Simulation summary

Q: What does DFT-r2SCAN give for IrTe2 in C2/m?
A: The unit-cell volume is 436.7 Å³ and the number of atoms in the cell is 18.

Q: What does DFT-HSE06 give for HgIn2Se4 in I-4?
A: The volume of the unit cell (Z = 2) is 415.0 Å³.

Task: estimate the DFT-r2SCAN result for CrFe3 in Pmmn.
Answer: unit cell volume 81.80 Å³ and number of atoms in the cell 8

Task: estimate the DFT-PBEsol result for Ti2CdAu in P21/m.
Answer: unit-cell volume 275.2 Å³ and number of formula units Z 4

Q: What does DFT-r2SCAN give for TaMnRuIr in F-43m?
A: The unit-cell volume (16 atoms) is 240.0 Å³.

Task: estimate the HISS result for SrMnZnSb in P4/nmm (remark: not the ground state; doubtful: it relaxed to a cell whose proportions differ from the given one's by over 8%).
Answer: cell volume V 225.7 Å³, number of atoms in the cell 8 and volume per atom 28.22 Å³

Q: What does r2SCAN+rVV10 give for MgRuCoGe in F-43m?
A: The unit cell volume (16 atoms) is 205.1 Å³ and the volume per atom is 12.82 Å³.

Q: What does DFT-r2SCAN give for Li4ZrTiO6 in P2/c?
A: The unit cell volume is 224.2 Å³ and the number of atoms in the cell is 24.

Task: estimate the EAM (force field) result for ordered W0.75Mo0.25 in Pmm2.
Answer: unit cell volume (8 atoms) 132.8 Å³

Q: What does SevenNet-0 (machine-learned potential) give for orthorhombic GdScO3?
A: The unit cell volume is 256.1 Å³, the number of atoms in the cell is 20 and the volume per atom is 12.80 Å³.

Task: estimate the rigid-ion Morse (force field) result for Li2ZnO2 in P-3m1.
Answer: unit-cell volume 42.65 Å³ and number of formula units Z 1

Task: estimate the DFT-PBE result for MnCo4Ni3 in P-4m2.
Answer: cell volume V 88.88 Å³, number of atoms in the cell 8 and volume per atom 11.11 Å³

Task: estimate the rev-vdW-DF2 result for Mg2CdSn5O8 in Pm.
Answer: cell volume V (Z = 1) 280.9 Å³

Q: What does MACE-MPA-0+D3(BJ) (machine-learned potential) give for Cd5Hg3SSeTe6 in P1?
A: The cell volume is 527.6 Å³ and the number of formula units Z is 1.

Q: What does DFT-r2SCAN give for GaSb4As5 in Cm?
A: The volume of the conventional unit cell (Z = 2) is 702.3 Å³.

Task: estimate the DFT-r2SCAN result for ZrNbCu2Sn4 in Cm.
Answer: conventional cell volume 928.5 Å³, number of formula units Z 6 and volume per atom 19.34 Å³